t-NbLaO4 was studied in PET-OMat-S (machine-learned potential), where its volume of the conventional unit cell equals 348.3 Å³, its number of atoms in the cell equals 24 and its volume per atom equals 14.51 Å³. trigonal CuPtNi (P3m1) was studied in DFT (PBEsol), where its unit-cell volume (Z = 1) equals 37.62 Å³ and its volume per atom equals 12.54 Å³. Within r2SCAN meta-GGA, Co2HfGe (Cmcm) is found to have a conventional cell volume (Z = 4) of 226.9 Å³. Within r2SCAN meta-GGA, CoPtNi2Al4 (P4mm) is found to have a volume of the conventional unit cell (Z = 1) of 98.71 Å³ and a volume per atom of 12.34 Å³. Within HSE06 hybrid DFT, cubic PbHg3S4 (P-43m) is found to have a unit cell volume (8 atoms) of 225.5 Å³. Within DFT-LDA, CsAu (Pm-3m) is found to have a cell volume V of 66.67 Å³ and a number of atoms in the cell of 2. Within rVV10, C2H2N2S (Pnma) is found to have a unit cell volume (Z = 4) of 388.7 Å³. Within PBE0, monoclinic BeSO4 (Cc) is found to have a cell volume (Z = 4) of 293.8 Å³. Within DFT (PBEsol), monoclinic GaAl3In6P10 (Pm) is found to have a unit cell volume (20 atoms) of 465.9 Å³. Within r2SCAN meta-GGA, orthorhombic Ru2VTiN2 (Imm2) is found to have a conventional cell volume of 134.7 Å³ and a number of formula units Z of 2. monoclinic Ga3Ca3As4 (C2/m) was studied in r2SCAN meta-GGA, where its cell volume V (Z = 4) equals 1026 Å³. D022 NbPd3 (I4/mmm) was studied in DFT-LDA, where its volume of the unit cell (Z = 2) equals 116.9 Å³. orthorhombic Th2Se5 (Pbcn) was studied in DFT (PBEsol), where its cell volume V (28 atoms) equals 663.3 Å³. Within SOGGA, triclinic VMnLi4P3O12 (P1) is found to have a cell volume V (Z = 2) of 464.7 Å³. Within r2SCAN meta-GGA, Hf2TaRu5B2 (P4/mbm) is found to have a unit cell volume (20 atoms) of 272.6 Å³. Z-phase CrTaN was studied in r2SCAN+SOC, where its unit-cell volume equals 66.11 Å³ and its number of atoms in the cell equals 6. Within DFT (PBEsol), monoclinic GaBa2Se4 (P21/c) is found to have a unit cell volume (56 atoms) of 1662 Å³ and a volume per atom of 29.68 Å³. Within r2SCAN meta-GGA, HgAl2GeAs4 (I-42m) is found to have a unit cell volume of 383.5 Å³, a number of formula units Z of 2 and a volume per atom of 23.97 Å³. monoclinic SnHSe2 (Pm) was studied in r2SCAN+rVV10, where its cell volume (Z = 2) equals 199.0 Å³. rhombohedral ordered AlP0.8Sb0.2 (R3m) was studied in r2SCAN meta-GGA, where its unit-cell volume (hexagonal axes) equals 663.0 Å³, its number of atoms in the cell equals 30 and its volume per atom equals 22.10 Å³. monoclinic HfI4 (P2/c) was studied in PBE+D3(BJ), where its cell volume V equals 398.1 Å³ and its number of atoms in the cell equals 10. Within rSCAN, monoclinic Ta2ScLaO8 (P2) is found to have a conventional cell volume (12 atoms) of 153.6 Å³ and a volume per atom of 12.80 Å³. Within DFT (PBE), trigonal NiLiOS (P3m1) is found to have a unit-cell volume (4 atoms) of 46.81 Å³. triclinic Ti2SiGeN4O2 (P1) was studied in DFT (PBE), where its cell volume equals 150.8 Å³ and its number of formula units Z equals 1.